Computed values

With a learned potential, we obtain for a-As33Ge13Te54 a density of 5.220 g/cc, a number of atoms per unit volume of 30.500 atoms/nm³ and an average CN of 2.685.
With r2SCAN+U, we obtain for Li3Ag4Fe2Cr3O16 (Cm) a density of 4.93 g/cc.
With DFT (r2SCAN), we obtain for Y3ZnS2 (Immm) a density of 4.90 g/cc, an energy above the lowest-energy combination of other phases of 30 meV atom⁻¹, a cohesive energy of the solid of 4.91 eV per atom and a DOS at the Fermi level of 0.43 per eV per atom.
Calculations on InHf3S6 (C2/m) with r2SCAN+rVV10 yield a density of 5.62 g/cc, an energy above the lowest-energy combination of other phases of 41 meV atom⁻¹, a cohesive energy of the solid of 5.70 eV per atom and a DOS at the Fermi level of 0.27 per eV per atom.
Calculations on RuIrNi4Al2C (P4mm) (1 + 1 superlattice) with DFT (r2SCAN) yield a density of 9.426 g/cc, an average nearest-neighbour interatomic distance of 2.182 Å, a unit-cell parameter a of 3.741 Å, a c-axis length of 7.479 Å, a ⟨d_NN⟩ for Ir of 1.996 Å and a ⟨d_NN⟩ for Ru of 1.904 Å.
With DFT (r2SCAN), we obtain for BaIr (R-3m) (at 8 GPa) a density of 10.81 g/cc, an average nearest-neighbour interatomic distance of 2.853 Å, a minimum first-shell distance around Ir of 2.558 Å, a maximum first-shell bond length around iridium of 2.558 Å and a relative volume variation of -31.00 %.
Calculations on HfNb2S6 (P-31m) with r2SCAN+D3(BJ) yield a density of 5.098 g/cc, an average nearest-neighbour interatomic distance of 2.487 Å, a unit-cell parameter a of 5.970 Å, a c-axis length of 5.874 Å and an average S-site bond length (3 nearest neighbors) of 2.495 Å.
Calculations on a-In28.57Zn14.29O57.14 with r2SCAN+rVV10 (remark: a learned potential made the glass) yield a density of 6.51 g/cc.